Computed values

Ba2MnTaO6 [Pnma, orthorhombic] / r2SCAN+U / nearest neighbours (Ta–O): 1.93 Å / nearest neighbours (Mn–O): 1.96 Å / nearest neighbours (Ba–O): 2.78 Å
LiLaO2 [P21/c, monoclinic] / DFT (r2SCAN) / nearest neighbours (Li–O): 1.91 Å / nearest neighbours (La–O): 2.41 Å